1. TiWS2Se2 in P-3m1, trigonal: r2SCAN+D3(BJ) elastic constant C33 53.34 GPa, elastic constant C44 10.88 GPa, Poisson's ratio (Hill average) 0.255
2. zinc-blende boron phosphide: PBE+D3 elastic constant C33 351 GPa, elastic constant C44 194 GPa, elastic constant C66 194 GPa; vs measured: C44 = 160 GPa (zincblende, 298 K, Brillouin scattering)
3. BaSrAsI in R3m, rhombohedral: HISS elastic constant C33 40.47 GPa, elastic constant C44 15.70 GPa, Poisson's ratio (Hill average) 0.252, longitudinal speed of sound in a polycrystal 3.276 km/s, transverse speed of sound in a polycrystal 1.888 km/s, elastic Debye temperature 184.1 K
4. Cs2BiOF5 in I4mm, tetragonal: DFT-PBEsol elastic constant C33 15.60 GPa, elastic constant C44 4.44 GPa, Poisson's ratio (Hill average) 0.324, longitudinal speed of sound in a polycrystal 1.911 km/s, transverse speed of sound in a polycrystal 0.976 km/s, elastic Debye temperature 115.2 K